{"compound": "BeO₄Zn₃ (110)", "space_group": "I4̄2m, #121", "method": "r2SCAN", "surface formation energy [J/m^2]": 1.22}
{"compound": "La3Pd5Si", "space_group": "Imma", "system": "(101) surface, ending in half a plane of Pd over La", "method": "r2SCAN", "surface formation energy [J/m^2]": 1.01}